{"compound": "Tl3SnS4", "space_group": "I-43m, #217", "method": "r²SCAN", "magnetic moment per formula unit [μB]": 0.00}
{"compound": "Rh7Ir3", "space_group": "C2/m", "method": "r²SCAN", "magnetic moment [μB per formula unit]": 0.00}
{"compound": "TiNbN2", "space_group": "P-6m2", "method": "PBEsol", "net magnetic moment [μB/formula unit]": 0.00}
{"compound": "BaCoSiO6", "space_group": "P312, #149", "method": "PBEsol", "remark": "not the ground state", "magnetic moment [μB/formula unit]": 2.86}